Simulation summary

Q: What does DFT (r2SCAN) give for YAG (Y3Al5O12) (Ia-3d)?
A: The wavenumber shift per unit pressure of the highest-lying mode is 4.8 cm-1/GPa, the Grüneisen constant of the highest-frequency vibration is 1.03, the minimum Grüneisen coefficient of vibrational modes with wavenumbers of at least 50 cm-1 is 0.56 and the bulk modulus is 187 GPa.
When it is measured, the bulk modulus is 187 GPa (garnet, single crystal, from measured elastic constants, Brillouin scattering).

Task: estimate the DFT (r2SCAN) result for FeTa4P (P4/mcc, no. 124).
Answer: wavenumber shift per unit pressure of the highest-lying mode 2.9 cm-1/GPa, Grüneisen constant of the highest-frequency vibration 1.86, minimum Grüneisen coefficient of vibrational modes with wavenumbers of at least 50 cm-1 0.6 and bulk modulus 229 GPa

Task: estimate the r²SCAN+rVV10 result for massicot (PbO).
Answer: wavenumber shift per unit pressure of the highest-lying mode -8.5 cm-1/GPa, Grüneisen constant of the highest-frequency vibration -0.48, minimum Grüneisen coefficient of vibrational modes with wavenumbers of at least 50 cm-1 -0.48 and bulk modulus 25 GPa
In the lab, PbO (Pbcm) shows a bulk modulus of 22.7 GPa (massicot, single crystal, isothermal, single-crystal XRD compression).